Computed values

Mg3HgSe2Te2 in P3m1, on the lattice of Cd3HgSe2Te2 by PET-OMat-S (machine-learned potential) => frequency of the lowest Γ-point optical mode (negative values denote imaginary frequencies) 25.52 cm^-1
Co1 Nb1 V1 in Imma, orthorhombic by r2SCAN meta-GGA => C<sub>abs</sub>/V of a small sphere in water (400–700 nm) 9.5 μm²/μm³, C<sub>abs</sub>/V of a small sphere in water (700–1350 nm) 3.3 μm²/μm³
Al1 As1 Ga2 P2 in Imm2, orthorhombic by mBEEF => ΔH<sub>f</sub> -0.54 eV/atom
Na8GeAs4 in Fd-3m by r2SCAN meta-GGA => E<sub>hull</sub> 0.0 meV/atom, cohesive energy per atom 2.39 eV/atom, density ρ 2.85 g/cm³
Pnnm CuSe2(010) on R-3m CaGa2As2(10-14) by r2SCAN+rVV10 => shortest nearest-neighbour distance across the interface 2.42 Å, dipole potential step across the interface 1.27 eV
Al1 F6 Ni1 in R-3, rhombohedral, lattice fixed to that of CrNiF<sub>6</sub> by DFT-LDA => average DOS within approximately ±0.2 eV of the Fermi level 0.656 states/eV per atom, degree of spin polarisation around E<sub>F</sub> 92.53 %, maximum site-projected spin moment 0.747 μB
I1 In1 O8 Sc2 in Cmmm, orthorhombic by r2SCAN+SOC => valence-band spin-splitting energy 0.00 meV, spin-splitting parameter α of the valence band 0.00 eV Å, conduction-electron spin splitting 0.00 meV, spin-splitting coefficient α for conduction electrons 0.00 eV Å
tetragonal BaZrN<sub>2</sub>(001)/trigonal TiS<sub>2</sub>(0001) heterostructure by r2SCAN+rVV10 with HSE06 band edges => valence-band offset (BaZrN<sub>2</sub> minus TiS<sub>2</sub>) -0.178 eV, conduction-band offset (BaZrN<sub>2</sub> minus TiS<sub>2</sub>) 1.19 eV
La2 Pd6 Zn1 in P-3m1, trigonal by r2SCAN meta-GGA => plasma frequency along the a axis 3.1 eV, Drude plasma energy ħω_p in the c direction 4.9 eV
C<sub>4</sub>H<sub>18</sub>CaCl<sub>2</sub>O<sub>8</sub> in C2/c, monoclinic by r2SCAN+rVV10 => electric field gradient (EFG) V<sub>zz</sub> at calcium nuclei -1.11 ×10²¹ V/m², EFG asymmetry (Ca) 0.75, magnitude of the Ca quadrupole coupling constant 1.09 MHz, maximum calcium nuclear quadrupole resonance (NQR) frequency 0.220 MHz, electric field gradient (EFG) V<sub>zz</sub> at chlorine nuclei -1.71 ×10²¹ V/m², EFG asymmetry (Cl) 0.97
Cu1 Na3 Nb2 O12 Sb2 in P-1, triclinic by r2SCAN meta-GGA => calculated bandgap energy 1.07 eV
MgTa6C3S6 in C2/m by r2SCAN meta-GGA => resistivity × MFP, worst axis 245 ×10⁻¹⁶ Ω m²
Sr2MgI6 in C2/m by r2SCAN meta-GGA => harmonic mean of the directional hole effective masses 0.812 m_0
Pt1 S2 Se2 Sn1 in C2/m, monoclinic, -1.6% strain applied along the [001] axis by HSE06+D3(BJ) => atomic volume 21.6 Å³/atom
C14 TiZn<sub>2</sub> by r2SCAN, for the best-conducting or the mean polarisation (remark: above a zero of ε1 at 1.24 eV that is too damped to count) => ħω_p of the lowest plasmon (most conductive polarisation or polarisation average) 14.45 eV
Fe2 Ga1 Mn1 in I4/mmm, tetragonal by r2SCAN meta-GGA => 3d-projected local density of states at the Fermi level per eV per iron atom 1.02, 3d-projected local density of states at the Fermi level per eV per manganese atom 0.72, 4s-projected local density of states at the Fermi level per eV per gallium atom 0.028, 4p-projected local density of states at the Fermi level per eV per gallium atom 0.30